Calculated properties

According to PBEsol, UNi2P2 (I4/mmm) (+2.25% strain along the [110] axis, no transverse cell relaxation) has a magnetic moment of 0.4 μB per atom.
At the PBEsol with spin–orbit coupling level, tetragonal WSi2 (I4/mmm) shows a phonon-limited resistivity at 300 K of 11 μΩ cm. Measurements on it find a resistivity of 13 μΩ cm (tetragonal).
According to HSE06, RuNbO4 (I41md) has a hole mass in the heaviest direction of 3.4 m_e, a hole density of states mass of 2.7 m_e and an effective density of valence states at 300 K of 1.1e+20 per cm³.
According to r2SCAN+rVV10, CrSnSe3 (P21/m) (temp. 600 K) (remark: metallic, and in good metals electrons carry most of the heat; the lattice part leaves out scattering by electrons, so may be too high) has a lattice thermal conductivity of 1.8 W/(m K), an isotopically pure lattice thermal conductivity of 1.9 W/(m K), a lattice thermal conductivity in 100 nm grains of 1.4 W/(m K), a lattice thermal diffusivity of 1.1 mm²/s, an isochoric heat capacity of 1.75 MJ/(m³ K) and a heat capacity weighted anharmonic linewidth percent of frequency of 3.2.